First-principles data

crystal & symmetry & case & functional & distance from lanthanum to the furthest atom in its first coordination sphere [angstrom] & volume strain ε$_{V}$ [%] \\
\hline
orthorhombic LaYO3 & Pnma & at 6 GPa & DFT (r2SCAN) & 2.766 & -3.781 \\